DFT results

* CsRb2Bi2Cl9 (No. 164): r2SCAN+rVV10 effective mass of electrons 0.70 m0
* Rb2NpCl8 (P-1): r2SCAN+rVV10 effective mass of electrons 14.00 m0
* HgMg4SSe4 (No. 160): PBEsol effective mass of electrons 0.12 m0
* BaCe2NiS5 (No. 140): r2SCAN effective mass of electrons 7.60 m0